Computed values

According to r²SCAN+U, Ba2CrF6 (space group Cmce, no. 64) (remark: the magnetic order is undecided) has a net magnetic moment of 0.44 μB/atom.
At the PBEsol level, Ru: the Ru(0001) surface with 1 N, 1 O, 1 Ru and 1 H added, structure 3b9266 shows an energy from the start of 0.03 eV.